orthorhombic Ir2 Mn1 (space group Cmcm) | r²SCAN | volume of the unit cell 166.1 Å³ | number of atoms in the cell 12
hexagonal Au1 C2 Cr4 Ge1 (space group P-6m2) | r²SCAN | volume of the unit cell (8 atoms) 90.64 Å³
C14H18Ag2Cl4N2 (space group C2/m) | HSE06+D3 | volume of the unit cell (80 atoms) 923.2 Å³
monoclinic O8 P1 Ta1 Y2 (space group Cm) | PBE | volume of the unit cell (24 atoms) 284.2 Å³ | volume per atom 11.84 Å³
cubic O12 Sb5 Sm3 (space group I-43m) | r²SCAN | volume of the unit cell (Z = 4) 1310 Å³
orthorhombic Re6 Si1 V5 (space group Cmmm) | r²SCAN | volume of the unit cell 328.5 Å³ | number of atoms in the cell 24
orthorhombic Ca2 Pt4 Zn3 (space group Cmce) | r²SCAN | volume of the unit cell (36 atoms) 633.2 Å³
monoclinic Al1 Ir1 La2 O6 (space group P2$_{1}$/c) | r²SCAN | volume of the unit cell (Z = 2) 236.4 Å³
triclinic Fe1 O6 Pa1 V2 (space group P1) | r2SCAN+U | volume of the unit cell 117.3 Å³ | number of atoms in the cell 10 | volume per atom 11.73 Å³
tetragonal P3 Y2 Zr1 (space group I4/mmm) | PBEsol | volume of the unit cell (12 atoms) 245.0 Å³
cubic Si (space group Pm-3m) | PBEsol | volume of the unit cell (1 atom) 15.86 Å³
malayaite (CaSnSiO$_{5}$) | AM05 | volume of the unit cell (Z = 4) 395.2 Å³
cubic Pb1 Se1 (space group I-43m) | r2SCAN+rVV10 | volume of the unit cell (Z = 8) 875.9 Å³
monoclinic Co3 Ni2 Si10 (space group C2/m) | PET-OMat-S (machine-learned potential) | volume of the unit cell (30 atoms) 387.2 Å³
Ac2CuNiO5 (space group Cmmm) | r²SCAN | volume of the unit cell 487.4 Å³ | number of atoms in the cell 36
orthorhombic Mo$_{4}$O$_{11}$ (space group Pnma) | HSE06 | volume of the unit cell 903.0 Å³ | number of atoms in the cell 60 | volume per atom 15.05 Å³
tetragonal Hf7 Mo1 (space group I4/mmm) | r²SCAN | volume of the unit cell (16 atoms) 336.5 Å³
trigonal Hg1 S2 Te1 Zn2 (space group P3m1) | LDA | volume of the unit cell 141.1 Å³ | number of formula units Z 1
delafossite CuScO2 (space group R-3m) | r²SCAN | volume of the unit cell (hexagonal axes) 152.5 Å³ | number of formula units Z 3
trigonal Al8 As3 P4 Sb1 (space group P3m1) | GFN1-xTB (tight binding) | volume of the unit cell (16 atoms) 349.8 Å³
orthorhombic Cu1 Mo1 O4 (space group Cmmm) | PBEsol (remark: doubtful) | volume of the unit cell (Z = 2) 132.6 Å³
rhombohedral Al3 Hf2 Mn1 (space group R-3m) | r²SCAN | volume of the unit cell (hexagonal axes) 303.8 Å³ | number of formula units Z 3 | volume per atom 16.88 Å³
tetragonal Cu2 Ga1 In1 Se4 (space group I-42m) | MACE-MPA-0+D3(BJ) (machine-learned potential) | volume of the unit cell 368.2 Å³ | number of atoms in the cell 16
tetragonal Ag1 F5 O1 Rb2 Zr1 (space group I4mm) | HSE06 | volume of the unit cell 372.3 Å³ | number of formula units Z 2 | volume per atom 18.62 Å³
monoclinic Br4 Li1 Y1 (space group C2/m) | HSE06+D3 | volume of the unit cell (12 atoms) 365.3 Å³
monoclinic Al1 In1 N2 (space group Cm) | PET-OMAD-S (machine-learned potential) | volume of the unit cell 205.1 Å³ | number of formula units Z 4
monoclinic B3 Ga2 N3 P2 (space group Cm) | PET-OMat-S (machine-learned potential) | volume of the unit cell 209.1 Å³ | number of atoms in the cell 20
orthorhombic Cu3 Ga2 Ni3 (space group Pmmm) | PBEsol | volume of the unit cell 91.27 Å³ | number of atoms in the cell 8 | volume per atom 11.41 Å³
cubic Mg3 O4 Zn1 (space group Pm-3m) | PBE | volume of the unit cell 78.00 Å³ | number of formula units Z 1
PbRu2ZrO6 (space group P4/mmm) | MACE-MPA-0 (machine-learned potential) | volume of the unit cell 122.6 Å³ | number of atoms in the cell 10 | volume per atom 12.26 Å³
monoclinic O2 S3 Sb2 Sr2 (space group C2/m) | PBEsol | volume of the unit cell (Z = 2) 383.1 Å³
monoclinic Mo1 Na2 O2 Te2 (space group C2/c) | PBEsol | volume of the unit cell 748.4 Å³ | number of formula units Z 4